First-principles data

r2SCAN+rVV10 run on Rb3KTl4Cl8 (R-3m, rhombohedral) finished: DOS effective mass m_d* of the conduction band = 0.50 m_e, effective density of states in the conduction band at 300 K = 8.8e+18 cm^-3, CB1–CB2 separation = 0.43 eV, hole eff. mass = 4.4 m_e, DOS effective mass m*_DOS (holes) = 8.9 m_e, N_v at 300 K = 6.7e+20 cm^-3